First-principles data

| Formula | Symmetry | Method | Result |
|---|---|---|---|
| La$_{2}$NiInO$_{6}$ | P2$_{1}$/c | r2SCAN+U | conventional cell volume (20 atoms) 257.0 Å³; volume per atom 12.85 Å³ |
| CdBr$_{2}$ | Pnnm | DFT (r2SCAN) | conventional cell volume (Z = 2) 176.8 Å³ |